Q: What does PET-OMAD-S (machine-learned potential) give for Ti2VC3 in P-3m1?
A: The lowest optical phonon at the zone centre (negative if imaginary) is 195.2 cm⁻¹.

Task: estimate the GGA-PBEsol result for Ti2MnRh2AuGa2 in P-4m2.
Answer: lowest optical phonon at the zone centre (negative if imaginary) 69.14 cm⁻¹